| Formula | Space group | System | Functional | Result |
|---|---|---|---|---|
| tetragonal RuCoSrGe₂ | I4̄m2, tetragonal | - | r²SCAN | phonon contribution to the basal-plane electrical resistivity at 300 K 41.24 micro-ohm cm; ρ_ph(300 K) along c 17.63 micro-ohm cm; electron-phonon coupling constant λ 0.299; mean free path of electrons at 300 K 6.890 nm |
| triclinic C₈H₁₂F₆N₄O₆S₂Zn | P1̄, triclinic | - | r²SCAN+rVV10 | energy separation between the two highest valence bands 0.08 eV |
| SrSbF | P21/m | - | r²SCAN+rVV10 | unscreened plasma energy of the conduction electrons 3.21 eV; minimum principal-axis bare plasma energy ħω_p,min 0.53 eV; position of the lowest plasmon resonance 7.30 eV; −Re(ε)/Im(ε) at a wavelength of 633 nm 1.7; solar absorptance of an opaque sample 45 % |
| orthorhombic Co₂NpGeC | Cmcm, orthorhombic | - | r²SCAN | computed band-gap energy (incl. SOC) 0.00 eV |
| triclinic Ca₂MnV₂O₈·2H₂O | P1̄, triclinic | - | r²SCAN+U shifted to the HSE06 gap | E_onset (direct absorption, α = 1/μm) 3.67 eV; computed absorption onset relative to the band gap 0.16 eV; E_onset (direct absorption, α = 10/μm) 3.77 eV; absorption coefficient at 589 nm from direct transitions 0.00 per μm; theoretical maximum power conversion efficiency of a 0.5 μm thick solar cell from direct absorption 0.6 % |
| trigonal RhNbBaO₆ | P312, trigonal | - | SevenNet-0 (machine-learned potential) | Hill shear modulus 22.97 GPa; VRH Young's modulus 62.55 GPa; elastic tensor component C11 130.1 GPa; elastic tensor component C12 79.89 GPa; elastic tensor component C13 53.17 GPa; elastic tensor component C33 81.36 GPa |
| orthorhombic Cu₃PSeS₃ | Pmn2₁, orthorhombic | - | DD-r²SCANH with spin-orbit coupling | DD-r2SCANH minimum direct gap minus fundamental gap 0.08 eV |
| orthorhombic Sn₂Cu₂La₃ | Immm, orthorhombic | (101) face, top layer a half-occupied layer of La, then La and Sn | r²SCAN | specific surface energy 1.05 J/m² |